At the GGA-PBE level, InGaN2 (indium gallium nitride) in P3m1 shows a cell volume of 55.63 Å³ and a number of atoms in the cell of 4.

According to r2SCAN meta-GGA, intermetallic LaRh2GaSn in P4/nmm has a cell volume of 204.0 Å³ and a number of formula units Z of 2.

At the GGA-PBEsol level, V12Al3C8 (vanadium aluminum carbide) in P63/mcm shows a cell volume of 488.1 Å³ and a number of formula units Z of 2.

At the GGA-PBE level, Cs2PbCdCl6 (cesium lead cadmium chloride) in P4/mmm shows a cell volume (10 atoms) of 338.1 Å³.

At the r2SCAN meta-GGA level, NaRuO3 (sodium ruthenium oxide) in Pnma shows a cell volume (Z = 4) of 212.6 Å³.

According to r2SCAN meta-GGA, intermetallic Sc4PtGa3 in I4/mmm has a cell volume of 293.4 Å³ and a number of atoms in the cell of 16.

At the GGA-PBEsol level, ZnCd4S3Se2 in Imm2 shows a cell volume of 495.9 Å³ and a number of formula units Z of 2.

At the GGA-PBE level, zinc-blende GaP shows a cell volume (Z = 4) of 170.4 Å³.

According to HSEsol, BaYAgTe3 (barium yttrium silver telluride) in Cmcm has a cell volume of 751.0 Å³ and a number of atoms in the cell of 24.

At the EAM (force field) level, WPtAg in P4/nmm shows a cell volume of 98.13 Å³ and a number of atoms in the cell of 6.

At the r2SCAN meta-GGA level, Cr2CoO4 spinel shows a cell volume (Z = 8) of 575.7 Å³.

At the rev-vdW-DF2 level, intermetallic PdCuSnBi in P3m1 shows a cell volume of 87.17 Å³, a number of formula units Z of 1 and a volume per atom of 21.79 Å³.